DFT results

When Ag2Nb4O7(SeO3)4 (P-1) is calculated with DFT (r2SCAN), the elastic constant (C11) is 124 GPa, the elastic constant (C12) is 40.2 GPa, the elastic constant (C13) is 41.0 GPa, the elastic constant (C22) is 132 GPa, the elastic constant (C23) is 28.7 GPa and the elastic constant (C33) is 152 GPa.
When YPdZnSi2 (I-4m2) is calculated with DFT (r2SCAN), the elastic constant (C11) is 203 GPa, the elastic constant (C12) is 65.6 GPa, the elastic constant (C13) is 88.5 GPa, the elastic constant (C33) is 227 GPa, the elastic constant (C44) is 86.6 GPa and the elastic constant (C66) is 55.4 GPa.
When LaBe3P3 (Pnma) is calculated with DFT (r2SCAN), the elastic constant (C44) is 78.9 GPa, the elastic constant (C55) is 41.4 GPa and the elastic constant (C66) is 59.8 GPa.
When Pd3Bi2 (Ibam) is calculated with DFT (r2SCAN) (remark: elastically unstable), the elastic constant (C11) is 125 GPa, the elastic constant (C12) is 81.7 GPa, the elastic constant (C13) is 69.8 GPa, the elastic constant (C22) is 143 GPa, the elastic constant (C23) is 85.5 GPa and the elastic constant (C33) is 159 GPa.
When Hf2ZrIr2CuAl3 (Amm2) is calculated with DFT (r2SCAN), the elastic constant (C11) is 197 GPa, the elastic constant (C12) is 141 GPa, the elastic constant (C13) is 144 GPa, the elastic constant (C22) is 271 GPa, the elastic constant (C23) is 98.9 GPa and the elastic constant (C33) is 270 GPa.
We ran DFT (r2SCAN) on Sc3Ru (Cmcm) and found that its elastic constant (C44) is 24.9 GPa, its elastic constant (C55) is 50.4 GPa and its elastic constant (C66) is 40.7 GPa.
When CaZnOS (Cmc21) is calculated with DFT (r2SCAN), the elastic constant (C11) is 145 GPa, the elastic constant (C12) is 62.7 GPa, the elastic constant (C13) is 34.3 GPa, the elastic constant (C22) is 123 GPa, the elastic constant (C23) is 45.8 GPa and the elastic constant (C33) is 145 GPa.
When In4Se5S (C2/m) is calculated with r2SCAN+rVV10, the elastic constant (C46) is 0.6 GPa.